Calculations on rhombohedral strontium nickel oxide Sr6Ni5O15 in R32 with r2SCAN+U and HSE06 yield a static relative permittivity of 16.5.

Calculations on hexagonal manganese germanide Mn3Ge in P63/mmc with r²SCAN (remark: doubtful) yield a mL (most magnetic element) of 0.002 Bohr magnetons.

With r2SCAN+rVV10, we obtain for R-3m AgInO2(01-12) with a F-43m ScPtSb(100) overlayer a work of separation per unit area of 1.65 J/m2, a minimum distance across the interface d_min of 1.97 Å and an interface dipole of -0.366 eV.

Calculations on monoclinic CuO in C2/c with r2SCAN+U+rVV10 yield a mass per unit volume of 6.46 g/cm3 and a decomposition energy (negative if stable) of -154 meV per atom. Experiment gives it a density of 6.5 g/cm³ (tenorite, mineral specific gravity).

With r²SCAN, we obtain for La3ScAu2 in Ibam a total DOS at the Fermi energy calculated with SOC of 0.99 per eV per atom.

Calculations on tetragonal cadmium titanium oxide Cd2TiO4 in P4322 with HSE yield a theoretical minimum vertical gap between the valence and conduction bands of 3.39 eV, a theoretical band gap in the presence of spin-orbit coupling of 3.39 eV, a mass per unit volume of 6.15 g/cm3 and a decomposition energy (negative if stable) of 10 meV per atom.

With HSE, we obtain for trigonal Al3P2As in P3m1 (at p = 3 GPa) a theoretical band gap Eg of 1.98 eV.

With r²SCAN, we obtain for SrCo2P4 in I4/mmm an EFG Vzz (Sr) of -4.14 ×10²¹ V/m², a Sr-site field-gradient asymmetry parameter of 0.00, a Sr NQCC (absolute value) of 30.5 MHz, a position of the highest-frequency peak in the strontium NQR spectrum of 5.09 MHz, an EFG Vzz (Co) of 2.39 ×10²¹ V/m² and a Co-site field-gradient asymmetry parameter of 0.00.

Calculations on monoclinic GaSCl in P21/m with HSE06+D3 yield a theoretical band gap Eg of 4.01 eV.

With r²SCAN, we obtain for tetragonal Mg3WIr4 intermetallic in P4/mmm (remark: metallic, and in good metals electrons carry most of the heat) a ratio of bulk to shear moduli (K/G) of 1.85, a compressional wave velocity of 4.86 km/s, a speed of sound (transverse waves) of 2.73 km/s, a mean sound speed of 3.03 km/s, a Debye temperature TD of 368 K and a κL,min of 0.95 W/(m K).

With r2SCAN+rVV10, we obtain for P21/c MoO2(100) on Fm-3m Mg2Si(110) a minimum distance across the interface d_min of 1.73 Å and an interface dipole of 0.568 eV.

With PET-OMAD-S (machine-learned potential), we obtain for hexagonal Ta2BP in P63/mmc a lowest zone-center optical phonon frequency (negative if imaginary) of 95.29 cm⁻¹.

With r2SCAN+SOC, we obtain for holes in SrAlSiN3 in P21 a maximum power factor per unit relaxation time (PF/τ) at room temperature of 6.0 ×10¹⁰ W/(m K² s), a maximum power factor per unit relaxation time (PF/τ) at 600 K of 17 ×10¹⁰ W/(m K² s) and a maximum power factor per unit relaxation time (PF/τ) at 900 K of 28 ×10¹⁰ W/(m K² s).

Calculations on tetragonal strontium calcium bismuth oxide Sr2Ca2Bi2O in I4/mmm with r2SCAN+rVV10 yield a u_rms of Sr along c at 298 K of 0.109 Å, a root mean square atomic displacement (Sr, ⊥ c, 298 K) of 0.101 Å, a u_rms of Ca along c at 298 K of 0.099 Å, a root mean square atomic displacement (Ca, ⊥ c, 298 K) of 0.091 Å, a u_rms of Bi along c at 298 K of 0.091 Å and a root mean square atomic displacement (Bi, ⊥ c, 298 K) of 0.092 Å.

Calculations on monoclinic yttrium gold silicide Y2AuSi2 in C2/m with r²SCAN (remark: metallic, and in good metals electrons carry most of the heat) yield a ratio of bulk to shear moduli (K/G) of 1.71, a compressional wave velocity of 5.06 km/s, a speed of sound (transverse waves) of 2.90 km/s, a mean sound speed of 3.22 km/s, a Debye temperature TD of 350 K and a κL,min of 0.81 W/(m K).

With r2SCAN+rVV10, we obtain for F-43m HfPdSn(110) on Pnma YAlO3(001) a work of separation per unit area of 1.87 J/m2, a minimum distance across the interface d_min of 2.03 Å and an interface dipole of 0.53 eV.

Calculations on KLiSi2O5 in P21 with r²SCAN yield a root mean square displacement (RMSD) of K along the crystallographic a axis at 298 K of 0.158 Å, an rms vibrational amplitude of K in the b direction at 298 K of 0.124 Å, a u_rms of K along c at 298 K of 0.158 Å, a root mean square displacement (RMSD) of Li along the crystallographic a axis at 298 K of 0.103 Å, an rms vibrational amplitude of Li in the b direction at 298 K of 0.112 Å and a u_rms of Li along c at 298 K of 0.114 Å.

With r²SCAN, we obtain for hexagonal LuPtSn intermetallic in P-62m an optical reflectivity R at 450 nm of 42 %, an optical reflectivity R at 550 nm of 49 %, an optical reflectivity R at 633 nm of 54 % and an optical reflectivity R at 650 nm of 54 %.

With r²SCAN, we obtain for padmaite (PdBiSe) a mean net atomic charge of Bi from Bader analysis of 0.72 e, a mean net atomic charge of Pd from Bader analysis of -0.17 e and a mean net atomic charge of Se from Bader analysis of -0.55 e.

With BEEF-vdW, we obtain for rhombohedral lead tin sulfide Pb3SnS4 in R-3m a lowest zone-center optical phonon frequency (negative if imaginary) of -37.45 cm⁻¹.

Calculations on orthorhombic rubidium lanthanum fluoride RbLaF4 in Pnma with r²SCAN yield a ΔE(VB1–VB2) of 0.00 eV.

Calculations on rhombohedral Ni3Zn2Sn2 intermetallic in R3m with r²SCAN yield an elastic stiffness C11 of 195 GPa, an elastic stiffness C12 of 120 GPa, an elastic stiffness C13 of 82.8 GPa, an elastic stiffness C33 of 217 GPa, an elastic stiffness C44 of 37.3 GPa and an elastic stiffness C14 of -24.9 GPa.

With HSE, we obtain for rhombohedral Mg6SeTe5 in R3 (+1% biaxial strain parallel to (10-10)) (remark: without LO-TO splitting) a highest phonon wavenumber at q = 0 (without LO–TO splitting) of 274 cm⁻¹.

Calculations on rhombohedral Zn4CdSe4Te in R3m (under biaxial strain of +1.6% in the (11-20) plane, other dimensions fixed) with SevenNet-l3i5 (machine-learned potential) yield a strain energy per atom of 4.765 meV per atom and an average of the two in-plane principal stresses (tension taken as positive) of 1.778 GPa.